* cubic MoZn₇ (#225): DFT-LDA unit cell volume (32 atoms) 422.4 Å³
* hexagonal BaPtSn (#187): PET-MAD-S 1.6 (machine-learned potential) cell volume 90.61 Å³, number of atoms in the cell 3, volume per atom 30.20 Å³
* orthorhombic Ta₃W₂Mo₃ (#44): PET-OMat-S (machine-learned potential) unit-cell volume (16 atoms) 267.3 Å³
* cubic Cu₂Se: DFT (PBEsol) cell volume (Z = 4) 186.4 Å³
* tetragonal Ca₂AgGa₄Al₃ (#115): r2SCAN meta-GGA cell volume V (Z = 1) 200.9 Å³
* zinc-blende CuF: DFT (PBE) conventional cell volume 116.0 Å³, number of atoms in the cell 8
* Ba2Ag2CoO2Se2 (I4/mmm): r2SCAN meta-GGA (remark: doubtful: it relaxed to a cell whose proportions differ from the given one's by over 8%) cell volume V (Z = 2) 358.9 Å³, volume per atom 19.94 Å³
* AuIn4Sb (R-3m): r2SCAN+D3(BJ)-ATM cell volume V (hexagonal axes) 484.4 Å³, number of atoms in the cell 18
* MnRh2In (R-3m): r2SCAN+rVV10 volume of the unit cell (hexagonal axes, Z = 3) 181.1 Å³, volume per atom 15.09 Å³
* orthorhombic AuAg₃ (#25): r2SCAN meta-GGA volume of the conventional unit cell 69.62 Å³, number of formula units Z 1
* tetragonal C (#96): PET-MAD-S 1.6 (machine-learned potential) unit-cell volume (12 atoms) 67.42 Å³
* triclinic PtN₂O₇ (#2): HSE06+D3 unit-cell volume 1034 Å³, number of atoms in the cell 80
* triclinic Li₂Al₂VO₅ (#2): r2SCAN meta-GGA unit cell volume (20 atoms) 168.4 Å³
* orthorhombic Hf₃ZnO (#63): r2SCAN meta-GGA cell volume V (20 atoms) 323.4 Å³, volume per atom 16.17 Å³
* Cs2SrSn4 (Cmcm): DFT (PBE) volume of the unit cell 1410 Å³, number of formula units Z 4, volume per atom 50.35 Å³
* tetragonal TaSb₂ (#129): DFT (PBEsol) unit-cell volume (Z = 2) 133.5 Å³
* PtAuPb2 (Pmma): r2SCAN meta-GGA conventional cell volume 188.7 Å³, number of formula units Z 2, volume per atom 23.59 Å³
* SiC (Cm): r2SCAN meta-GGA unit cell volume 215.9 Å³, number of formula units Z 10
* orthorhombic TaVRe (#74): DFT (PBEsol) cell volume (12 atoms) 184.1 Å³, volume per atom 15.34 Å³
* trigonal ordered Mg₀.₅Cd₀.₅S₀.₅Se₀.₅ (#156): PET-MAD-S 1.6+D3(BJ) (machine-learned potential) unit cell volume (12 atoms) 304.5 Å³
* tetragonal YSc₄N₅ (#139): PET-OMat-S (machine-learned potential) unit cell volume (Z = 2) 244.7 Å³, volume per atom 12.24 Å³
* MnZnCr3AlSe8 (R3m): DFT (PBEsol) cell volume (hexagonal axes, Z = 3) 864.1 Å³
* Bi3AsSe3Te3 (R3m): rVV10 unit cell volume (hexagonal axes, Z = 3) 937.3 Å³
* CsHgBi (P63/mmc): r2SCAN+rVV10 volume of the conventional unit cell (6 atoms) 251.5 Å³
* rhombohedral Li₆BAs₃ (#167): r2SCAN+D4 volume of the conventional unit cell (hexagonal axes, Z = 6) 988.8 Å³
* monoclinic K₂NiF₂Br₂ (#12): r2SCAN meta-GGA unit cell volume 310.4 Å³, number of atoms in the cell 14
* Ta3Mn3Sb2 (Pmm2): DFT (PBE) unit cell volume 133.3 Å³, number of atoms in the cell 8
* Cu2PbSnTe4 (I-4): PET-OMAD-S (machine-learned potential) cell volume 512.5 Å³, number of atoms in the cell 16
* triclinic RhBi₂ (#2): r2SCAN+rVV10 unit cell volume 305.2 Å³, number of atoms in the cell 12, volume per atom 25.43 Å³
* monoclinic LaYRu₄Sb₄ (#12): MACE-MPA-0 (machine-learned potential) conventional cell volume 427.8 Å³, number of formula units Z 2
* triclinic Pb₅Ti₅O₁₄ (#1): r2SCAN meta-GGA volume of the unit cell 336.5 Å³, number of formula units Z 1
* monoclinic Ta₆O (#12): BEEF-vdW unit cell volume 232.2 Å³, number of atoms in the cell 14, volume per atom 16.59 Å³